PBEsol+SOC predicts that trigonal Hf3 Mn1 P4 (P3m1) has a density of states within about 0.2 eV of the Fermi level of 0.419 states/eV per atom. HISS gives the hexagonal Sn1 Zr2(10-10) surface (P63/mmc) (film 8.7 angstroms in thickness) a density of states within about 0.2 eV of the Fermi level of 0.540 states/eV per atom.